First-principles data

Q: What does optB88-vdW give for hafnium titanate (R-3m)?
A: The unit cell volume (hexagonal axes, 18 atoms) is 180.4 Å³ and the volume per atom is 10.02 Å³.